Calculated properties

* tetragonal Sr₄ZnIn₃ (space group P4/mmm): r2SCAN bare intraband plasma frequency ħω_p 4.87 eV, minimum unscreened ħω_p over polarizations 4.06 eV, lowest volume plasmon energy Ep 10.05 eV, −ε′/ε″ (633 nm) 0.62, solar absorptance at zero transmittance 33 %, T_vis of a 10 nm film 36 %
* La3Al4Sn2 (space group P-62m): r2SCAN bare intraband plasma frequency ħω_p 1.98 eV, minimum unscreened ħω_p over polarizations 1.37 eV, lowest volume plasmon energy Ep 13.11 eV, solar absorptance at zero transmittance 40 %, T_vis of a 10 nm film 15 %, width of the photon-energy range with hyperbolic dispersion 0.00 eV
* orthorhombic Sr₃Cu₃Zn₂ (space group Cmcm): r2SCAN bare intraband plasma frequency ħω_p 3.24 eV, minimum unscreened ħω_p over polarizations 2.33 eV, lowest volume plasmon energy Ep 5.76 eV, −ε′/ε″ (633 nm) 0.99, solar absorptance at zero transmittance 30 %, T_vis of a 10 nm film 41 %
* hexagonal NiZn₅ (space group P6̄2m): r2SCAN bare intraband plasma frequency ħω_p 7.50 eV, minimum unscreened ħω_p over polarizations 7.34 eV, solar absorptance at zero transmittance 31 %, T_vis of a 10 nm film 20 %, average interband ε₂ between 800 and 2500 nm 28
* tetragonal Ca₃Hg₂In (space group P4/mmm): r2SCAN bare intraband plasma frequency ħω_p 5.88 eV, minimum unscreened ħω_p over polarizations 5.21 eV, lowest volume plasmon energy Ep 6.91 eV, −ε′/ε″ (633 nm) 1.1, solar absorptance at zero transmittance 28 %, T_vis of a 10 nm film 45 %
* rhombohedral Sc₃Pd₄In (space group R3̄m): r2SCAN bare intraband plasma frequency ħω_p 4.35 eV, minimum unscreened ħω_p over polarizations 4.29 eV, lowest volume plasmon energy Ep 11.36 eV, −ε′/ε″ (633 nm) 0.58, solar absorptance at zero transmittance 40 %, T_vis of a 10 nm film 53 %
* orthorhombic Sc₂AlSn₂ (space group Immm): r2SCAN bare intraband plasma frequency ħω_p 4.41 eV, minimum unscreened ħω_p over polarizations 2.82 eV, lowest volume plasmon energy Ep 13.96 eV, solar absorptance at zero transmittance 45 %, T_vis of a 10 nm film 27 %, width of the photon-energy range with hyperbolic dispersion 0.00 eV
* Ca3Mg2In2 (space group Immm): r2SCAN bare intraband plasma frequency ħω_p 3.80 eV, minimum unscreened ħω_p over polarizations 2.01 eV, lowest volume plasmon energy Ep 10.86 eV, −ε′/ε″ (633 nm) 0.79, solar absorptance at zero transmittance 34 %, T_vis of a 10 nm film 37 %